Computed values

Task: estimate the vdW-DF3-opt1 result for CuTa2 [Fmmm].
Answer: volume of the unit cell (Z = 4) 188.2 Å³ and volume per atom 15.69 Å³

Q: What does r²SCAN give for Au3Sn2Sr [C2/m]?
A: The volume of the unit cell (Z = 4) is 556.3 Å³.